- monoclinic Rb3ScCr2S6 in C2/m: r2SCAN meta-GGA field gradient Vzz (Sc) 1.47 ×10²¹ V/m², field gradient's asymmetry (Sc) 0.10, quadrupole coupling size (Sc) 7.83 MHz, highest NQR line (Sc) 1.68 MHz, field gradient Vzz (Cr) 0.21 ×10²¹ V/m², field gradient's asymmetry (Cr) 0.30
- CsBiVCl6 in P312: r2SCAN+U+rVV10 field gradient Vzz (Cl) -7.92 ×10²¹ V/m², field gradient's asymmetry (Cl) 0.76, quadrupole coupling size (Cl) 15.6 MHz, highest NQR line (Cl) 8.54 MHz
- Mn2RuIr6 in P-1: r2SCAN meta-GGA field gradient Vzz (Mn) 1.28 ×10²¹ V/m², field gradient's asymmetry (Mn) 0.89, quadrupole coupling size (Mn) 10.2 MHz, highest NQR line (Mn) 2.75 MHz, field gradient Vzz (Ru) -3.81 ×10²¹ V/m²
- monoclinic MnP4O11 in P21/c: r2SCAN+U field gradient Vzz (Mn) -1.98 ×10²¹ V/m², field gradient's asymmetry (Mn) 0.36, quadrupole coupling size (Mn) 15.8 MHz, highest NQR line (Mn) 4.63 MHz
- tetragonal Ti5Pd4P4 in I4/m: r2SCAN meta-GGA field gradient Vzz (P) 0.87 ×10²¹ V/m², field gradient's asymmetry (P) 0.04
- orthorhombic CuAu3F9 in C2221: r2SCAN meta-GGA field gradient Vzz (Cu) 25.0 ×10²¹ V/m², field gradient's asymmetry (Cu) 0.13, quadrupole coupling size (Cu) 133 MHz, highest NQR line (Cu) 66.6 MHz
- La2Rh3PdAs4 in P-4m2: r2SCAN meta-GGA field gradient Vzz (La) 1.01 ×10²¹ V/m², field gradient's asymmetry (La) 0.03, quadrupole coupling size (La) 5.04 MHz, highest NQR line (La) 1.08 MHz
- rhombohedral SrLaSn6 in R-3m: r2SCAN meta-GGA field gradient Vzz (Sr) 1.79 ×10²¹ V/m², field gradient's asymmetry (Sr) 0.00, quadrupole coupling size (Sr) 13.2 MHz, highest NQR line (Sr) 2.20 MHz, field gradient Vzz (La) 0.79 ×10²¹ V/m², field gradient's asymmetry (La) 0.00
- orthorhombic Y2Ni2Sn3 in Cmcm: r2SCAN meta-GGA field gradient Vzz (Ni) -1.72 ×10²¹ V/m², field gradient's asymmetry (Ni) 0.64, quadrupole coupling size (Ni) 6.75 MHz, highest NQR line (Ni) 3.59 MHz
- tetragonal WCrIr6 in P4/mmm: r2SCAN meta-GGA field gradient Vzz (W) -1.61 ×10²¹ V/m², field gradient's asymmetry (W) 0.00, field gradient's asymmetry (Cr) 0.00
- orthorhombic Cu3HfS4 in Amm2: r2SCAN meta-GGA field gradient Vzz (Hf) -21.8 ×10²¹ V/m², field gradient's asymmetry (Hf) 0.14, quadrupole coupling size (Hf) 1778 MHz, highest NQR line (Hf) 380 MHz
- C18H14N4O2S in P-1: r2SCAN+rVV10 field gradient Vzz (S) -23.3 ×10²¹ V/m², field gradient's asymmetry (S) 0.85, quadrupole coupling size (S) 39.1 MHz, highest NQR line (S) 21.8 MHz
- hexagonal CePdAl in P-62m: r2SCAN meta-GGA field gradient Vzz (Al) -1.00 ×10²¹ V/m², field gradient's asymmetry (Al) 0.26, quadrupole coupling size (Al) 3.55 MHz, highest NQR line (Al) 1.05 MHz
- tetragonal YAgAuSi2 in I-4m2: r2SCAN meta-GGA field gradient Vzz (Y) 1.20 ×10²¹ V/m², field gradient's asymmetry (Y) 0.00, field gradient Vzz (Ag) -3.24 ×10²¹ V/m², field gradient's asymmetry (Ag) 0.00
- monoclinic C5H6O2S3Se in P21/c: r2SCAN+rVV10 field gradient Vzz (Se) 45.4 ×10²¹ V/m², field gradient's asymmetry (Se) 0.99
- K2Zn(NH2)4 in P-1: r2SCAN meta-GGA field gradient Vzz (Zn) -1.65 ×10²¹ V/m², field gradient's asymmetry (Zn) 0.36, quadrupole coupling size (Zn) 4.88 MHz, highest NQR line (Zn) 1.43 MHz